First-principles data

[r²SCAN] AgAl24O36 (space group P2/m): cell volume V = 664.3 Å³, number of formula units Z = 1